| Compound | Symmetry | Theory | Remark | Magnetic moment per formula unit [μB] |
|---|---|---|---|---|
| inverse perovskite LiSrH3 | Pm-3m | DFT (PBEsol) | - | 0.00 |
| tetragonal CaCrO$_{4}$ (calcium chromate) | I4$_{1}$/amd | r²SCAN+U | - | 0.00 |
| Na4SnSe4 | P-421c | DFT (PBE) | - | 0.00 |
| rhombohedral Al12 Eu2 Mn5 | R$\bar{3}$m | DFT (r2SCAN) | the magnetic order is undecided | 21.78 |
| Ti$_{2}$ZnN MAX phase | - | DFT (PBEsol) | - | 0.00 |
| orthorhombic In10 Pb5 Sc2 Zr3 | F222 | DFT (r2SCAN) | - | 0.00 |
| LaLuO3 | Pnma | DFT (r2SCAN) | - | 0.00 |
| HgMnF6 | C2/m | hybrid DFT (HSE06) | another spin order may be lower | 3.00 |
| tetragonal As1 Cu2 Si1 Sr1 | I4mm | DFT (r2SCAN) | - | 0.00 |
| monoclinic Ca3 N8 Ta2 Zr2 | C2 | DFT (r2SCAN) | - | 0.00 |
| Li7N2H | P-6m2 | DFT (r2SCAN) | - | 0.00 |
| orthorhombic As2 Rh1 Ru1 | Pmn2$_{1}$ | DFT (r2SCAN) | - | 0.00 |
| rhombohedral K1 Nd1 Te2 | R$\bar{3}$m | r²SCAN+rVV10 | 4f moments left out | 0.00 |
| monoclinic Cr5 Na7 O12 | C2/m | DFT (r2SCAN) | another spin order may be lower | 13.01 |
| hexagonal Ni5 Sc1 | P6/mmm | DFT (r2SCAN) | - | 1.93 |
| stannite CFTS | - | DFT (PBEsol) | not the ground state | 3.77 |
| orthorhombic dicalcium silicide | - | DFT (r2SCAN) | - | 0.00 |
| cubic Lu1 Pt2 | Fd$\bar{3}$m | DFT (r2SCAN) | - | 0.00 |
| tetragonal Cu1 In1 Mg1 Te3 | I$\bar{4}$2d | r²SCAN+rVV10 | - | 0.00 |
| PuBi | Fm-3m | PBEsol+SOC | not the ground state | 4.77 |
| triclinic Cs2 S11 Sn5 | P1 | DFT (r2SCAN) | - | 0.00 |
| Ti2Tc | I4/mmm | DFT (r2SCAN) | - | 1.2 |
| monoclinic Nd1 O6 Rb1 Ta2 | Cm | DFT (r2SCAN) | 4f moments left out | 0.14 |
| rhombohedral Al3 Cu4 | R$\bar{3}$ | DFT (r2SCAN) | - | 0.00 |